{"compound": "CaIr2Al4", "space_group": "No. 62", "method": "r2SCAN", "energy above the ground-state hull [meV atom⁻¹]": 127, "cohesive energy per atom [eV atom⁻¹]": 5.12, "DOS at E_F [per eV per atom]": 0.47, "band value of the electronic specific heat coefficient [mJ/(mol K²)]": 7.77, "density [g/cm3]": 7.29, "ΔE_f with SOC [eV atom⁻¹]": -0.723}